Mn4Ru2SiGe (space group P-4m2) was studied in PBEsol (remark: doubtful), where its unit cell volume equals 96.29 Å³ and its number of atoms in the cell equals 8.
MgPd2Ga (space group Fm-3m) was studied in r²SCAN, where its unit cell volume equals 238.3 Å³ and its number of atoms in the cell equals 16.
beta-Ga2O3 was studied in PBEsol, where its unit cell volume equals 211.2 Å³ and its number of formula units Z equals 4.
Ga4BAs2Sb3 (space group Imm2) was studied in PBEsol, where its unit cell volume (20 atoms) equals 474.6 Å³.
Within MACE-MPA-0 (machine-learned potential), CoLi7 (space group I4/mmm) is found to have a volume of the conventional unit cell (Z = 2) of 272.5 Å³.
Na3WO4Cl (space group P4/nmm) was studied in HSE06, where its cell volume V (Z = 2) equals 303.1 Å³.
NbCrMo2C2N2 (space group P-3m1) was studied in PET-OMat-S (machine-learned potential), where its unit cell volume equals 160.7 Å³ and its number of atoms in the cell equals 16.
Within r²SCAN, BaSrPI (space group P2_1/m) is found to have a unit cell volume (8 atoms) of 301.8 Å³.